Simulation summary

With r2SCAN+SOC, we obtain for monoclinic Sr6Se2TeS3 (#8) (remark: doubtful: it includes the strain energy of another functional's geometry) a ΔE_mix vs. P-3m1 Sr3SeTe2 and P-3m1 Sr3SeS2 of 22.82 meV atom⁻¹.